TiRuRhGa [F-43m], holes | r2SCAN + SOC (remark: The undoped crystal's own electrons and holes change the coefficient by 10 μV/K or more up to 10²⁰ per cm³ at 300 K, up to 10²⁰ at 600 K and up to 10²⁰ at 900 K, and the second set's often at heavier doping and lower temperature too. Those values, of which some even have their sign reversed, hang on the overlap, and on giving electrons and holes the same relaxation time. HSE06 gives these bands a gap of 0.09 eV) | S at carrier concentration 1e+18 cm⁻³ and T = 900 K -9 μV K⁻¹ | S at carrier concentration 1e+19 cm⁻³ and T = 900 K -7 μV K⁻¹ | S at carrier concentration 1e+20 cm⁻³ and T = 900 K 7 μV K⁻¹ | S at carrier concentration 1e+21 cm⁻³ and T = 900 K 56 μV K⁻¹
orthorhombic MoCo [Pmma] | PBEsol+DMFT | maximum long-time d-shell magnetic moment in the paramagnetic phase 0.177 μ_B | maximum equal-time d-shell moment 1.764 μ_B | mass enhancement m*/m 1.323